1. trigonal WMo2O6 (space group P-31m): DFT-HSE06 cell volume 97.47 Å³, number of formula units Z 1
2. B2 LaMg: RPBE cell volume 64.80 Å³, number of atoms in the cell 2
3. tetragonal FeCu2Zn4 (space group I4/mmm): DFT-r2SCAN cell volume (14 atoms) 194.5 Å³
4. orthorhombic Nb6Cd3Ag (space group Amm2): DFT-r2SCAN cell volume 375.5 Å³, number of atoms in the cell 20